crystal & symmetry & theory & remark & result \\
\hline
W-Al compound W₂Al & P3̄m1 & HSE06 & - & cell volume 46.24 Å³; number of atoms in the cell 3 \\
Ca₉Y₂O₁₂ (calcium yttrium oxide) & C2/m & HSE06 & - & conventional cell volume 1333 Å³; number of atoms in the cell 92 \\
Ag₂CdO₄ (silver cadmium oxide) & I4₁/amd & r2SCAN+U & - & volume of the conventional unit cell 402.9 Å³; number of atoms in the cell 28 \\
Y-Rh compound YRh & P6₃/mmc & r2SCAN & - & cell volume V 88.27 Å³; number of formula units Z 2 \\
Mg4Zn4TeSe7 & Pm & PET-OMat-S+D3(BJ) (machine-learned potential) & - & unit cell volume 400.0 Å³; number of atoms in the cell 16 \\
Cu (copper) & - & EAM (force field) & - & volume of the unit cell 47.24 Å³; number of atoms in the cell 4 \\
ordered In₀.₈Al₀.₂N & R3m & PBEsol & - & volume of the conventional unit cell (hexagonal axes, 30 atoms) 434.3 Å³; volume per atom 14.48 Å³ \\
Nb4Ni3 & P6/mmm & r2SCAN & - & conventional cell volume 102.2 Å³; number of atoms in the cell 7 \\
CdAs₂ (cadmium diarsenide) & Pna2₁ & PBE & - & unit-cell volume (12 atoms) 342.6 Å³; volume per atom 28.55 Å³ \\
Co2CuSn4 & R-3m & SevenNet-0 (machine-learned potential) & - & unit cell volume (hexagonal axes, 21 atoms) 399.3 Å³ \\
Ta-Ga compound Ta₂Ga₃ & P4/m & PBEsol & - & unit cell volume (10 atoms) 158.5 Å³ \\
FeCrS₂ (iron chromium sulfide) & P3̄m1 & r2SCAN & - & unit cell volume (Z = 1) 60.16 Å³ \\
Cu₂CdGeS₄ (copper cadmium germanium sulfide) & I4̄2m & r2SCAN & - & cell volume V 316.3 Å³; number of atoms in the cell 16 \\
Li₃LuCl₆ (lithium lutetium chloride) & C2 & r2SCAN & - & unit-cell volume (20 atoms) 433.6 Å³ \\
C₁₃H₁₀N₂O₂ & P1̄ & r2SCAN+rVV10 & - & conventional cell volume 522.7 Å³; number of formula units Z 2 \\
Y₃NbO₇ (yttrium niobium oxide) & Cmmm & PBE & - & cell volume (22 atoms) 300.3 Å³ \\
WVS₂Se₂ & P3m1 & PBE+D3(BJ) & - & unit-cell volume 109.1 Å³; number of atoms in the cell 6; volume per atom 18.18 Å³ \\
zinc-blende GaP & F-43m & LDA & - & unit-cell volume 159.0 Å³; number of atoms in the cell 8 \\
Ba₂HfOS₃ & Immm & MS1 & - & volume of the unit cell 340.4 Å³; number of atoms in the cell 14 \\
K₂PtBr₄ (potassium tetrabromoplatinate(II)) & P4/mmm & r2SCAN & - & unit-cell volume 238.1 Å³; number of formula units Z 1 \\
TiSiO₄ (titanium orthosilicate) & Cc & PBE & - & volume of the unit cell 1020 Å³; number of formula units Z 8; volume per atom 21.25 Å³ \\
NiPtGe₄ (nickel platinum germanide) & P2₁2₁2 & rMS-RPBEl & - & unit-cell volume (Z = 2) 197.6 Å³; volume per atom 16.47 Å³ \\
IrRhAl2 & P4/mmm & PBEsol & - & unit cell volume 53.02 Å³; number of atoms in the cell 4; volume per atom 13.25 Å³ \\
La₂Sc₂InN₅ (lanthanum scandium indium nitride) & R3m & PBEsol & - & unit-cell volume (hexagonal axes) 420.4 Å³; number of formula units Z 3 \\
ReCoB (rhenium cobalt boride) & Pnma & r2SCAN & - & unit cell volume 117.4 Å³; number of formula units Z 4 \\
FePt2Mn & Pmmm & HSE06 & not the ground state; doubtful: it relaxed to a cell whose proportions differ from the given one's by over 8% & conventional cell volume 59.05 Å³; number of atoms in the cell 4 \\
Pb4SnSe3Te2 & Cm & PBEsol & - & unit-cell volume (20 atoms) 598.4 Å³; volume per atom 29.92 Å³ \\
KICl2 & P63/mmc & r2SCAN & - & cell volume (Z = 2) 324.5 Å³; volume per atom 40.56 Å³ \\
Y₂Ga₂AlN₅ (yttrium gallium aluminum nitride) & R3̄m & PET-OMat-S (machine-learned potential) & - & volume of the conventional unit cell (hexagonal axes) 344.0 Å³; number of formula units Z 3; volume per atom 11.47 Å³ \\
V₃GeS₄O & P6̄m2 & PET-OMat-S (machine-learned potential) & - & cell volume (Z = 1) 169.8 Å³; volume per atom 18.87 Å³ \\
Na-Pd compound NaPd & Fd3̄m & PBEsol & - & unit-cell volume 279.6 Å³; number of atoms in the cell 16; volume per atom 17.47 Å³ \\
ZrVF6 & Fm-3m & r2SCAN & - & volume of the conventional unit cell 539.5 Å³; number of formula units Z 4 \\